DFT results

## ZnPt(NH₃)₄(C₂O₄)₂·4H₂O (Immm)
r²SCAN+rVV10 results
volume of the unit cell: 757.7 Å³
number of atoms in the cell: 84

## LuScO₂Cl₂ (P2/m)
DFT (r2SCAN) results
volume of the unit cell: 214.3 Å³
number of formula units Z: 2

## PdAg3Sn4 (P2/m)
DFT-PBEsol results
volume of the unit cell: 173.0 Å³
number of atoms in the cell: 8

## zinc hexafluorostannate (Pm)
PBE+D3(BJ) results
volume of the unit cell: 106.5 Å³
number of atoms in the cell: 8

## V4WCr (P4/mmm)
SevenNet-l3i5 (machine-learned potential) results
volume of the unit cell (6 atoms): 80.49 Å³
volume per atom: 13.41 Å³

## Ba₂TiO₃H (Immm)
DFT-PBEsol results
volume of the unit cell (Z = 2): 207.3 Å³

## Pb₂ZrNbO₆ (P4/mmm)
PET-OMAD-S (machine-learned potential) results
volume of the unit cell: 137.0 Å³
number of atoms in the cell: 10

## Mo₃C₂H (Immm)
DFT (r2SCAN) results
volume of the unit cell: 118.2 Å³
number of formula units Z: 2

## LiMgPt₄ (P6̄)
SevenNet-0 (machine-learned potential) results
volume of the unit cell: 92.00 Å³
number of formula units Z: 1

## LiBiCuSbS₄ (Pmn2₁)
r²SCAN+D4 results
volume of the unit cell (Z = 2): 349.3 Å³

## BaAl₂PtSi (I4mm)
optB86b-vdW results
volume of the unit cell: 209.1 Å³
number of formula units Z: 2

## Cd2TiO4 (C2/m)
DFT (r2SCAN) results
volume of the unit cell: 168.4 Å³
number of formula units Z: 2